Computed values

Crystal & Space group & Theory & Result \\
\hline
rhombohedral Al$_{9}$Ni$_{3}$Er & R32 & PBE & volume of the conventional unit cell (hexagonal axes, 78 atoms) 1253 Å³ \\
trigonal Sn$_{8}$Eu$_{3}$Ca & P-3m1 & PBEsol & conventional cell volume 352.9 Å³; number of formula units Z 1 \\
tetragonal V$_{2}$BiTbO$_{8}$ & I-4m2 & HSE06 & unit cell volume 332.2 Å³; number of atoms in the cell 24; volume per atom 13.84 Å³ \\
monoclinic Zr$_{2}$HfCN$_{2}$ & C2 & PBE & volume of the unit cell 147.5 Å³; number of formula units Z 2 \\
orthorhombic NbHf$_{2}$TiSi$_{4}$ & Pmmm & PBEsol & unit cell volume (8 atoms) 127.4 Å³; volume per atom 15.93 Å³ \\
tetragonal PdCs$_{2}$H$_{2}$ & I4/mmm & MACE-MPA-0 (machine-learned potential) & unit cell volume 277.0 Å³; number of atoms in the cell 10; volume per atom 27.70 Å³ \\
fcc Ti & - & MACE-MPA-0 (machine-learned potential) & cell volume V 69.56 Å³; number of atoms in the cell 4; volume per atom 17.39 Å³ \\
trigonal Mo$_{2}$V$_{2}$SSe$_{7}$ & P3m1 & r²SCAN+rVV10 & unit cell volume (12 atoms) 242.8 Å³ \\